| Crystal | Space group | Functional | Remark | Result |
|---|---|---|---|---|
| Cu3Ag | #194 | DFT (r2SCAN) | - | energy above hull 102 meV/atom; cohesive energy 3.54 eV/atom; states at Fermi level 0.32 per eV per atom; unenhanced Sommerfeld coefficient 3.00 mJ/(mol K²); density 9.57 g/cm³ |
| NdZnTl | #194 | DFT (r2SCAN) | 4f levels left out | energy above hull 43 meV/atom; states at Fermi level 0.40 per eV per atom; unenhanced Sommerfeld coefficient 2.85 mJ/(mol K²); density 9.28 g/cm³; formation energy with spin-orbit coupling -0.468 eV/atom |
| Pt5Cu2Au | #55 | DFT (r2SCAN) | - | energy above hull 44 meV/atom; cohesive energy 5.04 eV/atom; states at Fermi level 0.91 per eV per atom; unenhanced Sommerfeld coefficient 17.12 mJ/(mol K²); density 18.35 g/cm³; formation energy with spin-orbit coupling -0.079 eV/atom |
| Cs4Au3Tl | #25 | DFT (r2SCAN) | - | energy above hull 47 meV/atom; cohesive energy 2.16 eV/atom; states at Fermi level 0.38 per eV per atom; unenhanced Sommerfeld coefficient 7.20 mJ/(mol K²); density 6.35 g/cm³; formation energy with spin-orbit coupling -0.267 eV/atom |
| CuAl2-type Zr2Fe | - | DFT (r2SCAN) | - | energy above hull 112 meV/atom; cohesive energy 5.34 eV/atom; states at Fermi level 1.25 per eV per atom; unenhanced Sommerfeld coefficient 8.82 mJ/(mol K²); density 6.94 g/cm³ |
| TaCoAl | #63 | DFT (r2SCAN) | - | energy above hull 125 meV/atom; cohesive energy 5.75 eV/atom; states at Fermi level 0.41 per eV per atom; unenhanced Sommerfeld coefficient 2.88 mJ/(mol K²); density 10.38 g/cm³; formation energy with spin-orbit coupling -0.330 eV/atom |
| SrNiPt | P63/mmc | DFT (r2SCAN) | - | energy above hull 96 meV/atom; cohesive energy 4.55 eV/atom; states at Fermi level 0.32 per eV per atom; unenhanced Sommerfeld coefficient 2.22 mJ/(mol K²); density 8.74 g/cm³; formation energy with spin-orbit coupling -0.482 eV/atom |
| AcAgPb | #186 | DFT (r2SCAN) | - | energy above hull 0.0 meV/atom; cohesive energy 3.66 eV/atom; states at Fermi level 0.10 per eV per atom; unenhanced Sommerfeld coefficient 0.69 mJ/(mol K²); density 9.97 g/cm³; formation energy with spin-orbit coupling -0.606 eV/atom |
| Y6Ir5Al7 | #193 | DFT (r2SCAN) | - | energy above hull 0.0 meV/atom; cohesive energy 5.73 eV/atom; states at Fermi level 0.46 per eV per atom; unenhanced Sommerfeld coefficient 19.6 mJ/(mol K²); density 8.45 g/cm³; formation energy with spin-orbit coupling -0.983 eV/atom |
| Ba3Au2In | #123 | DFT (r2SCAN) | - | energy above hull 40 meV/atom; cohesive energy 3.24 eV/atom; states at Fermi level 0.76 per eV per atom; unenhanced Sommerfeld coefficient 10.74 mJ/(mol K²); density 7.51 g/cm³; formation energy with spin-orbit coupling -0.670 eV/atom |
| Sc3Ir3Ge2Si | P-62m | DFT (r2SCAN) | - | energy above hull 0.0 meV/atom; cohesive energy 6.22 eV/atom; states at Fermi level 0.25 per eV per atom; unenhanced Sommerfeld coefficient 5.31 mJ/(mol K²); density 10.17 g/cm³; formation energy with spin-orbit coupling -1.115 eV/atom |
| Ti2RuCu | #123 | DFT (r2SCAN) | - | energy above hull 64 meV/atom; cohesive energy 5.32 eV/atom; states at Fermi level 0.97 per eV per atom; unenhanced Sommerfeld coefficient 9.16 mJ/(mol K²); density 7.55 g/cm³ |